Simulation summary

## triclinic Ca$_{2}$Cr$_{3}$O$_{8}$ [No. 2], temperature: 300 K
r²SCAN+U results
lattice thermal conductivity within one 100 nm grain (a): 7.3 W/(m K)
lattice thermal conductivity within one 100 nm grain (b): 6.9 W/(m K)
lattice thermal conductivity within one 100 nm grain (c): 5.4 W/(m K)

## Ga5As3Se3 [Pmm2], at 300 K
r²SCAN+rVV10 results
lattice thermal conductivity within one 100 nm grain (a): 8.6 W/(m K)
lattice thermal conductivity within one 100 nm grain (b): 3.1 W/(m K)
lattice thermal conductivity within one 100 nm grain (c): 4.3 W/(m K)

## monoclinic Hf(AsO$_{4}$)F [No. 12], temperature: 600 K
r2SCAN results
lattice thermal conductivity within one 100 nm grain (a): 2.3 W/(m K)
lattice thermal conductivity within one 100 nm grain (b): 2.1 W/(m K)
lattice thermal conductivity within one 100 nm grain (c): 2.1 W/(m K)

## Sr2BiInO6 [P21/c], at 300 K
r2SCAN results
lattice thermal conductivity within one 100 nm grain (a): 2.5 W/(m K)
lattice thermal conductivity within one 100 nm grain (b): 2.4 W/(m K)
lattice thermal conductivity within one 100 nm grain (c): 2.6 W/(m K)

## double perovskite La$_{2}$MgPtO$_{6}$, temperature: 300 K
r2SCAN results
lattice thermal conductivity within one 100 nm grain (a): 3.3 W/(m K)
lattice thermal conductivity within one 100 nm grain (b): 3.0 W/(m K)
lattice thermal conductivity within one 100 nm grain (c): 3.4 W/(m K)

## monoclinic AuGeSiP$_{3}$ [No. 8], temperature: 600 K
r2SCAN results
remark: metallic, and in good metals electrons carry most of the heat; the lattice part leaves out scattering by electrons, so may be too high
lattice thermal conductivity within one 100 nm grain (a): 1.1 W/(m K)
lattice thermal conductivity within one 100 nm grain (b): 3.6 W/(m K)
lattice thermal conductivity within one 100 nm grain (c): 1.1 W/(m K)

## orthorhombic PdGeS [No. 29], temperature: 600 K
r2SCAN results
lattice thermal conductivity within one 100 nm grain (a): 5.3 W/(m K)
lattice thermal conductivity within one 100 nm grain (b): 4.2 W/(m K)
lattice thermal conductivity within one 100 nm grain (c): 5.8 W/(m K)

## NaZnP [P4/nmm], at 300 K
r2SCAN results
lattice thermal conductivity within one 100 nm grain (a): 2.9 W/(m K)
lattice thermal conductivity within one 100 nm grain (b): 2.9 W/(m K)
lattice thermal conductivity within one 100 nm grain (c): 1.6 W/(m K)